Calculated properties

We ran r²SCAN on PbGe2F6 (C2/m) and found that its minimum nearest-neighbour distance is 1.843 Å.